DFT results

Within Boltzmann equation in PET-OMat, on a structure that the potential relaxed and DFT didn't, GeMoO4 (I41md) (temperature: 300) (remark: without scattering by spins) is found to have an isotropic average of the lattice thermal conductivity κ$_l$ at room temperature from MLP-based BTE calculations of 17.58 W/mK, a largest principal value of the lattice thermal conductivity tensor at room temperature (machine learning interatomic potential, phonon BTE) of 25.46 W/mK, a MLIP-BTE phonon thermal conductivity at room temperature, minimised over all directions of 13.64 W/mK, a ratio of maximum to minimum directional lattice thermal conductivity at room temperature from the Boltzmann transport equation with a machine learning interatomic potential of 1.87, a κ$_L$,avg (300 K, isotopically pure, BTE, MLIP) of 18.11 W/mK and an a-axis lattice thermal conductivity at room temperature (BTE, machine-learned potential) of 13.64 W/mK.
As$_6$Ba$_{11}$InSb$_3$ (No. 45) (temperature: 300) was studied in Boltzmann equation in PET-MAD, on a structure that the potential relaxed and DFT didn't, where its isotropic average of the lattice thermal conductivity κ$_l$ at room temperature from MLP-based BTE calculations equals 0.29 W/mK, its largest principal value of the lattice thermal conductivity tensor at room temperature (machine learning interatomic potential, phonon BTE) equals 0.31 W/mK, its MLIP-BTE phonon thermal conductivity at room temperature, minimised over all directions equals 0.27 W/mK, its ratio of maximum to minimum directional lattice thermal conductivity at room temperature from the Boltzmann transport equation with a machine learning interatomic potential equals 1.13, its κ$_L$,avg (300 K, isotopically pure, BTE, MLIP) equals 0.29 W/mK and its mean ratio of phonon linewidth to phonon frequency at room temperature from the Boltzmann equation with MLIP force constants equals 6.88 %.
Within Boltzmann equation in PET-OMat, on a structure that the potential relaxed and DFT didn't, MgMnO$_4$Sn (No. 91) (temperature: 300, grain: 50) is found to have an isotropic average of the lattice thermal conductivity κ$_l$ at room temperature from MLP-based BTE calculations of 9.55 W/mK, a largest principal value of the lattice thermal conductivity tensor at room temperature (machine learning interatomic potential, phonon BTE) of 10.28 W/mK, a MLIP-BTE phonon thermal conductivity at room temperature, minimised over all directions of 9.19 W/mK, a ratio of maximum to minimum directional lattice thermal conductivity at room temperature from the Boltzmann transport equation with a machine learning interatomic potential of 1.12, a κ$_L$,avg (300 K, isotopically pure, BTE, MLIP) of 9.67 W/mK and a mean ratio of phonon linewidth to phonon frequency at room temperature from the Boltzmann equation with MLIP force constants of 1.39 %.
As$_3$PSn$_3$ (No. 199) (temperature: 300) was studied in Boltzmann equation in PET-MAD, on a structure that the potential relaxed and DFT didn't, where its isotropic average of the lattice thermal conductivity κ$_l$ at room temperature from MLP-based BTE calculations equals 7.24 W/mK, its largest principal value of the lattice thermal conductivity tensor at room temperature (machine learning interatomic potential, phonon BTE) equals 7.24 W/mK, its MLIP-BTE phonon thermal conductivity at room temperature, minimised over all directions equals 7.24 W/mK, its ratio of maximum to minimum directional lattice thermal conductivity at room temperature from the Boltzmann transport equation with a machine learning interatomic potential equals 1.00, its κ$_L$,avg (300 K, isotopically pure, BTE, MLIP) equals 7.46 W/mK and its mean ratio of phonon linewidth to phonon frequency at room temperature from the Boltzmann equation with MLIP force constants equals 0.50 %.
Within Boltzmann equation in PET-MAD, on a structure that the potential relaxed and DFT didn't, AsKNa$_2$ (No. 225) (temperature: 300) is found to have an isotropic average of the lattice thermal conductivity κ$_l$ at room temperature from MLP-based BTE calculations of 0.91 W/mK, a largest principal value of the lattice thermal conductivity tensor at room temperature (machine learning interatomic potential, phonon BTE) of 0.91 W/mK, a MLIP-BTE phonon thermal conductivity at room temperature, minimised over all directions of 0.91 W/mK, a ratio of maximum to minimum directional lattice thermal conductivity at room temperature from the Boltzmann transport equation with a machine learning interatomic potential of 1.00, a κ$_L$,avg (300 K, isotopically pure, BTE, MLIP) of 0.91 W/mK and a mean ratio of phonon linewidth to phonon frequency at room temperature from the Boltzmann equation with MLIP force constants of 7.24 %.
Within Boltzmann equation in PET-MAD, on a structure that the potential relaxed and DFT didn't, PdSeO4 (C2/c) (temperature: 300) is found to have an isotropic average of the lattice thermal conductivity κ$_l$ at room temperature from MLP-based BTE calculations of 5.67 W/mK, a largest principal value of the lattice thermal conductivity tensor at room temperature (machine learning interatomic potential, phonon BTE) of 7.77 W/mK, a MLIP-BTE phonon thermal conductivity at room temperature, minimised over all directions of 3.05 W/mK, a ratio of maximum to minimum directional lattice thermal conductivity at room temperature from the Boltzmann transport equation with a machine learning interatomic potential of 2.55, a κ$_L$,avg (300 K, isotopically pure, BTE, MLIP) of 5.71 W/mK and a wave-like tunneling fraction of κ$_L$ at room temperature from the Boltzmann transport equation with a machine learning potential of 4.51 %.
LiO$_4$ScTi (No. 91) (temperature: 300) was studied in Boltzmann equation in PET-MAD, on a structure that the potential relaxed and DFT didn't, where its isotropic average of the lattice thermal conductivity κ$_l$ at room temperature from MLP-based BTE calculations equals 4.83 W/mK, its largest principal value of the lattice thermal conductivity tensor at room temperature (machine learning interatomic potential, phonon BTE) equals 5.61 W/mK, its MLIP-BTE phonon thermal conductivity at room temperature, minimised over all directions equals 4.45 W/mK, its ratio of maximum to minimum directional lattice thermal conductivity at room temperature from the Boltzmann transport equation with a machine learning interatomic potential equals 1.26, its κ$_L$,avg (300 K, isotopically pure, BTE, MLIP) equals 4.85 W/mK and its mean ratio of phonon linewidth to phonon frequency at room temperature from the Boltzmann equation with MLIP force constants equals 4.12 %.
Cs$_2$SnTe$_4$ (No. 62) (temperature: 300) was studied in Boltzmann equation in PET-MAD, on a structure that the potential relaxed and DFT didn't, where its isotropic average of the lattice thermal conductivity κ$_l$ at room temperature from MLP-based BTE calculations equals 0.29 W/mK, its largest principal value of the lattice thermal conductivity tensor at room temperature (machine learning interatomic potential, phonon BTE) equals 0.40 W/mK, its MLIP-BTE phonon thermal conductivity at room temperature, minimised over all directions equals 0.23 W/mK, its ratio of maximum to minimum directional lattice thermal conductivity at room temperature from the Boltzmann transport equation with a machine learning interatomic potential equals 1.78, its κ$_L$,avg (300 K, isotopically pure, BTE, MLIP) equals 0.30 W/mK and its mean ratio of phonon linewidth to phonon frequency at room temperature from the Boltzmann equation with MLIP force constants equals 4.40 %.
Experimentally, Gd2O3 (Ia-3) has a thermal conductivity of 0.1 W/(cm K). Within Boltzmann equation in PET-OMat, on a structure that the potential relaxed and DFT didn't, C-type Gd$_2$O$_3$ (temperature: 300) (remark: without scattering by spins) is found to have an isotropic average of the lattice thermal conductivity κ$_l$ at room temperature from MLP-based BTE calculations of 8.48 W/mK, a largest principal value of the lattice thermal conductivity tensor at room temperature (machine learning interatomic potential, phonon BTE) of 8.48 W/mK, a MLIP-BTE phonon thermal conductivity at room temperature, minimised over all directions of 8.48 W/mK, a ratio of maximum to minimum directional lattice thermal conductivity at room temperature from the Boltzmann transport equation with a machine learning interatomic potential of 1.00, a κ$_L$,avg (300 K, isotopically pure, BTE, MLIP) of 8.53 W/mK and an a-axis lattice thermal conductivity at room temperature (BTE, machine-learned potential) of 8.48 W/mK.
CaCo$_2$O$_4$ (No. 11) (temperature: 300) was studied in Boltzmann equation in PET-MAD, on a structure that the potential relaxed and DFT didn't, where its isotropic average of the lattice thermal conductivity κ$_l$ at room temperature from MLP-based BTE calculations equals 26.57 W/mK, its largest principal value of the lattice thermal conductivity tensor at room temperature (machine learning interatomic potential, phonon BTE) equals 34.75 W/mK, its MLIP-BTE phonon thermal conductivity at room temperature, minimised over all directions equals 12.77 W/mK, its ratio of maximum to minimum directional lattice thermal conductivity at room temperature from the Boltzmann transport equation with a machine learning interatomic potential equals 2.72, its κ$_L$,avg (300 K, isotopically pure, BTE, MLIP) equals 26.95 W/mK and its mean ratio of phonon linewidth to phonon frequency at room temperature from the Boltzmann equation with MLIP force constants equals 0.56 %.
K3Na3Ni4O8 (Cm) (temperature: 300) was studied in Boltzmann equation in PET-OMat, on a structure that the potential relaxed and DFT didn't, where its isotropic average of the lattice thermal conductivity κ$_l$ at room temperature from MLP-based BTE calculations equals 1.19 W/mK, its largest principal value of the lattice thermal conductivity tensor at room temperature (machine learning interatomic potential, phonon BTE) equals 2.12 W/mK, its MLIP-BTE phonon thermal conductivity at room temperature, minimised over all directions equals 0.45 W/mK, its ratio of maximum to minimum directional lattice thermal conductivity at room temperature from the Boltzmann transport equation with a machine learning interatomic potential equals 4.67, its κ$_L$,avg (300 K, isotopically pure, BTE, MLIP) equals 1.20 W/mK and its mean ratio of phonon linewidth to phonon frequency at room temperature from the Boltzmann equation with MLIP force constants equals 7.51 %.